First-principles data

SrFe2P2 [I4/mmm] was studied in DFT-LDA, where its unit-cell volume equals 154.3 Å³, its number of atoms in the cell equals 10 and its volume per atom equals 15.43 Å³.